Ga3AlO6 (P-1), O vacancy, site 2i at 0.23 0.33 0.39 | r2SCAN with HSE06 band edges (remark: further charges may be stable) | PL band width W(300 K) for hole capture by the 0 state 0.70 eV
Rb$_2$In$_2$SnO$_6$ (C2/m) | r2SCAN | energy above hull (E$_{hull}$) 0.0 meV atom⁻¹ | E$_{coh}$ per atom 4.24 eV atom⁻¹ | volumetric mass density 5.65 g cm⁻³ | formation energy per atom including spin-orbit coupling -1.821 eV atom⁻¹
Ra3Co2H12 (P-3m1) | r2SCAN | Co 3d orbital occupancy per atom 8.0 | occupied Co 3d band center relative to the valence band maximum -0.65 eV | H 1s orbital occupancy per atom 1.4 | occupied H 1s band center relative to the valence band maximum -2.51 eV
SmRh$_3$C (Pm-3m), (111) slab, terminated by a half-occupied layer of C over SmRh$_3$ | r2SCAN | out-of-plane displacement of outer carbon atoms (positive away from the slab centre) -0.38 Å
Ni$_2$CuZn$_5$ (I4/mmm) | r2SCAN | reflectivity at 450 nm 54 % | reflectivity at 550 nm 43 % | reflectivity at 633 nm 40 % | reflectivity at 650 nm 44 %
Li$_2$Mn$_3$RhO$_8$ (C2/m) | r2SCAN+U | magnetic moment 0.71 μ_B/atom
Ba$_2$ZnSbS$_5$ (Cmc2$_1$) | r2SCAN+rVV10 | Ba 5p orbital occupancy per atom 6.0 | Ba 5p-band center vs. E$_F$ (occupied states) -12.31 eV | Zn 3d orbital occupancy per atom 10 | Zn 3d-band center vs. E$_F$ (occupied states) -6.42 eV | Sb 5s orbital occupancy per atom 1.7 | Sb 5s-band center vs. E$_F$ (occupied states) -9.24 eV
La2Pt3Au4 (Fmmm) | r2SCAN | optical dielectric constant (real part, 633 nm) -4.0 | absorptive part ε$_2$ of the complex permittivity for 633 nm light 26